Compound  Method  Remark  low-frequency dielectric constant
amorphous Ga2O3-doped ZnO (12.4 mol% Ga2O3)  r2SCAN  a learned potential made the glass  11.610
amorphous In2O3-MgO-SnO2-Al2O3 (molar ratio 33.8:38.6:23.4:4.1)  r2SCAN  a learned potential made the glass  13.079
amorphous ZrO2-HfO2-SiO2-TiO2 (19 mol% HfO2, 16 mol% SiO2 and 10 mol% TiO2, balance ZrO2)  r2SCAN  a learned potential made the glass  18.594
amorphous Si0.78Mg0.22O0.52N0.84  r2SCAN  a learned potential made the glass  8.014
amorphous Al0.38Hf0.37Zr0.25O0.87N0.63  r2SCAN  a learned potential made the glass  19.313
amorphous Ta2O5-TiO2-Nb2O5 (molar ratio 40.9:54:5.1)  r2SCAN  a learned potential made the glass  22.419
amorphous HfO2-SiO2-Al2O3 (molar ratio 62.3:28.4:9.3)  r2SCAN  a learned potential made the glass  12.106
amorphous Nb2O5-TiO2 (molar ratio 47.1:52.9)  r2SCAN  a learned potential made the glass  27.297
amorphous Se64Te24Ge12  r2SCAN  a learned potential made the glass  13.634
amorphous Sn0.62Zn0.38O1.62  r2SCAN  a learned potential made the glass  15.461
amorphous HfO2-TiO2-La2O3 (molar ratio 54.9:35.2:9.9)  r2SCAN  a learned potential made the glass  23.300
amorphous Ta2O5-TeO2 (molar ratio 52.7:47.3)  r2SCAN  a learned potential made the glass  19.864
amorphous B43Si32Ba25 oxide  r2SCAN  a learned potential made the glass  7.09
amorphous Hf60Y34Si6 oxynitride with 50% N  r2SCAN  a learned potential made the glass  22.3